Computed values

Formula	Symmetry	Method	Result
diamond (carbon)	-	r²SCAN+rVV10	cell volume (8 atoms) 45.12 Å³; volume per atom 5.640 Å³
MnP-type molybdenum monoarsenide	Pnma	DFT-PBEsol	cell volume (8 atoms) 126.9 Å³
ScGe3As5	C2/m	r²SCAN+rVV10	cell volume 836.3 Å³; number of atoms in the cell 36
CaWO4	I41/a	DFT-HSE06	cell volume 317.3 Å³; number of atoms in the cell 24
Cs3CuO	P63/mmc	DFT-PBEsol	cell volume 364.5 Å³; number of atoms in the cell 10
La3Co8	Im-3m	DFT-r2SCAN	cell volume 717.2 Å³; number of atoms in the cell 44; volume per atom 16.30 Å³
B2Ga2Al3As7	R3m	r²SCAN+D3(BJ)	cell volume (hexagonal axes) 840.5 Å³; number of formula units Z 3
α-cristobalite silicon(IV) oxide	P4_12_12	DFT-PBE	cell volume (12 atoms) 183.7 Å³; volume per atom 15.31 Å³
PtSeTe	P-3m1	r²SCAN+D3(BJ)	cell volume (Z = 2) 134.9 Å³
InGaAl8As8Sb2	Pm	DFT-PBEsol	cell volume 492.1 Å³; number of formula units Z 1
ordered Zr0.5Ti0.5Ni2Si6	C2/m	DFT-r2SCAN	cell volume (36 atoms) 518.8 Å³
α-TiNBr	Pmmn	r²SCAN+D4	cell volume 110.7 Å³; number of atoms in the cell 6
Pd5Al2	Ibam	DFT-r2SCAN	cell volume (28 atoms) 412.4 Å³; volume per atom 14.73 Å³
Ni2P2O7	Fdd2	r²SCAN+U	cell volume (88 atoms) 940.7 Å³
Ba3YWAs5	P-1	DFT-HSE06	cell volume (40 atoms) 1247 Å³; volume per atom 31.17 Å³
Pd4Zn3In2	C2/m	DFT-r2SCAN	cell volume 281.3 Å³; number of atoms in the cell 18